Simulation summary

r2SCAN+U run on Na2NpF8 (space group I4/mmm) finished: unit cell volume (Z = 2) = 314.8 Å³, volume per atom = 14.31 Å³
r2SCAN run on Rb3RhClF5 (space group Cm) finished: volume of the unit cell = 472.7 Å³, number of atoms in the cell = 20
r2SCAN+rVV10 run on InSnSe (space group I4/mmm) finished: unit cell volume = 310.6 Å³, number of atoms in the cell = 12, volume per atom = 25.88 Å³
r2SCAN run on AuIrO4 (space group P21/c) finished: unit cell volume (Z = 2) = 132.4 Å³
rev-vdW-DF2 run on TlAgS (space group P4/nmm) finished: unit cell volume = 140.4 Å³, number of atoms in the cell = 6
r2SCAN+U run on Mg3WO6 (space group P21/c) finished: conventional cell volume (20 atoms) = 198.2 Å³
r2SCAN run on fcc elemental silver finished: cell volume (4 atoms) = 69.09 Å³
r2SCAN run on V2WN3 (space group P-62c) finished: unit cell volume = 109.4 Å³, number of atoms in the cell = 12
AM05 run on La6FeBi2 (space group P-62m) finished: unit cell volume (9 atoms) = 273.1 Å³
r2SCAN run on strontium diazenide (space group I4/mmm) finished: cell volume (6 atoms) = 92.52 Å³, volume per atom = 15.42 Å³
Buckingham (force field) run on titania (space group P6422) finished: unit cell volume (9 atoms) = 192.6 Å³, volume per atom = 21.40 Å³
r2SCAN+D3(BJ) run on PBr5 (space group P4/nmm) finished: cell volume (12 atoms) = 382.2 Å³
r2SCAN run on CoCu5 (space group P2/m) finished: unit cell volume = 68.51 Å³, number of atoms in the cell = 6
PBEsol run on MnCoNi2 (space group Pmmm) (remark: not the ground state) finished: volume of the conventional unit cell = 41.66 Å³, number of formula units Z = 1
PBEsol run on NaWF6 (space group Fm-3m) finished: cell volume V = 587.0 Å³, number of atoms in the cell = 32
optPBE-vdW run on LaFe2AlO6 (space group P4/mmm) finished: conventional cell volume = 110.5 Å³, number of formula units Z = 1